Computed values

formula  space group  case  functional  remark  result
ScGa₂AlN₄  P3m1  -  DFT-LDA  -  direction-averaged hole mass mh (harmonic mean) 0.618 m0
wurtzite AlN  P63mc  -  WC  -  direction-averaged hole mass mh (harmonic mean) 0.709 m0
HgAlInS2Te2  C2  -  DFT (PBEsol)  -  direction-averaged hole mass mh (harmonic mean) 0.239 m0
Mg₂ZnBN₃  P6₃/mmc  biaxial ε∥ = -0.75%, (0001) plane  DFT (PBEsol)  -  direction-averaged hole mass mh (harmonic mean) 0.436 m0; total energy per atom referenced to zero strain 1.181 meV per atom; avg. in-plane stress (+ = tension) -1.984 GPa
RaCaPd₂O₆  P3m1  -  MS1  -  direction-averaged hole mass mh (harmonic mean) 2.842 m0
Cu₂GaAlSeS₃  P1  -  r2SCAN meta-GGA  -  direction-averaged hole mass mh (harmonic mean) 0.554 m0; maximum zone-centre phonon frequency ω_max of the modelled cell 432.1 cm^-1; E_mix (ref. Cu₂GaAlSe₄ and Cu₂GaAlS₄, both I4̄) 5.148 meV per atom
Ge₄S₂SeTe  Cm  -  LDA (VWN)  doubtful: the gap is so narrow that the bands may be inverted  direction-averaged hole mass mh (harmonic mean) 0.406 m0
Cd₄S₂SeTe  P3m1  -  r2SCAN meta-GGA  -  direction-averaged hole mass mh (harmonic mean) 0.282 m0